Computed values

| Crystal | Space group | System | Functional | Remark | Result |
|---|---|---|---|---|---|
| Ba4Au3 | C2/m | - | DFT (r2SCAN) | - | states at Fermi level with spin-orbit coupling 0.75 per eV per atom |
| FeCr3 | Pm-3n | - | DFT (r2SCAN) | - | theoretical band gap 0.0 eV |
| AuSb2S2 | P2_1/m | - | r2SCAN+SOC | The undoped crystal's own electrons and holes change the coefficient by 10 μV/K or more up to 10²¹ per cm³ at 300 K, up to 10²¹ at 600 K and up to 10²¹ at 900 K, and the second set's often at heavier doping and lower temperature too. Those values hang on the overlap, and on giving electrons and holes the same relaxation time. r2SCAN can close a real gap. HSE06 gives these bands no gap | undoped Seebeck coefficient (best conducting, 300 K) -1 μV/K; undoped Seebeck coefficient (best conducting, 600 K) -2 μV/K; undoped Seebeck coefficient (best conducting, 900 K) -1 μV/K; undoped Seebeck coefficient (second, 300 K) 23 μV/K; undoped Seebeck coefficient (second, 600 K) 35 μV/K; undoped Seebeck coefficient (second, 900 K) 41 μV/K |
| Pmmn RuB2(100) on P42/nmc ZrO2(100) | - | - | r2SCAN+rVV10 | this method failed a lab check: work of separation | work of separation 1.61 J/m² |
| Au2MgF8 | P2_1/c | - | DFT (r2SCAN) | - | bulk over shear modulus 1.43; longitudinal sound speed 2.73 km/s; transverse sound speed 1.64 km/s; mean sound speed 1.81 km/s; Debye temperature 224 K; minimum lattice thermal conductivity 0.58 W/(m K) |
| RuMnAs2 | Pmn2_1 | - | DFT (r2SCAN) | - | shear modulus 62.2 GPa; Young's modulus 159 GPa; Poisson ratio 0.28; density 8.08 g/cm³; hydrostatic bulk modulus 116 GPa; universal anisotropy index 0.92 |
| Cd2SrAs2 | P-3m1 | hole carriers | r2SCAN+SOC | The undoped crystal's own electrons and holes change the coefficient by 10 μV/K or more up to 10¹⁸ per cm³ at 900 K, and the second set's often at heavier doping and lower temperature too. Those values hang on the gap, and on giving electrons and holes the same relaxation time. r2SCAN usually makes a gap too narrow. HSE06 gives these bands a gap of 0.84 eV | highest power factor over relaxation time (300 K) 5.4 ×10¹⁰ W/(m K² s); highest power factor over relaxation time (600 K) 20 ×10¹⁰ W/(m K² s); highest power factor over relaxation time (900 K) 40 ×10¹⁰ W/(m K² s) |
| C10H6Br2O2S3 | P-1 | - | hybrid DFT (HSE06) | - | theoretical band gap 3.5 eV |
| PdSbO4 | P2/c | 121Sb Mössbauer spectroscopy | DFT (r2SCAN) | - | isomer shift against InSb (Sb) 7.09 mm/s; quadrupole coupling (Sb) 1.27 mm/s; field gradient Vzz (Sb) -2.90 ×10²¹ V/m²; field gradient's asymmetry (Sb) 0.63 |
| V3Nb3Pt2 | Pmm2 | - | DFT (PBEsol) | - | bulk modulus 227 GPa |
| LiNbO3-type zinc metatitanate | R3c | - | r2SCAN+D3(BJ)-ATM | - | lowest optical phonon at the zone centre (negative if imaginary) 128.9 cm⁻¹; mean electronic relative permittivity 5.534; long-wavelength refractive index (mean over directions) 2.352; birefringence (extraordinary less ordinary index) -0.141 |
| ZrLa2MgO6 | R3 | - | DFT (PBEsol) | - | lowest optical phonon at the zone centre (negative if imaginary) 63.07 cm⁻¹; mean electronic relative permittivity 4.812; long-wavelength refractive index (mean over directions) 2.194; birefringence (extraordinary less ordinary index) -0.087 |
| VLaGe3 | P6_3/mmc | - | DFT (r2SCAN) | - | Neel temperature 656 K; mean field temperature 1080 K; magnon bandwidth 418 meV; fastest magnon speed 130 km/s; slowest magnon speed 100 km/s |
| CaAl2Si2 | P-3m1 | (10-11) surface | DFT (r2SCAN) | - | work function 3.6 eV |
| chromium antimonate | I-4m2 | - | r2SCAN+U | - | elastic constant (C11) 420 GPa; elastic constant (C12) 52.1 GPa; elastic constant (C13) 87.1 GPa; elastic constant (C33) 237 GPa; elastic constant (C44) 54.2 GPa; elastic constant (C66) 53.9 GPa |
| Al4Ag3TlO12 | Im-3 | - | hybrid DFT (HSE06) | - | theoretical band gap 2.5 eV |